Calculated properties

Calculations on La2RhIn4Pb2 (I4/mmm) with MACE-MPA-0 (machine-learned potential) yield a cell volume of 494.5 Å³, a number of atoms in the cell of 18 and a volume per atom of 27.47 Å³.
Calculations on FeO$_5$Ti$_2$ (No. 9) with r2SCAN+U yield a cell volume V (Z = 4) of 343.7 Å³.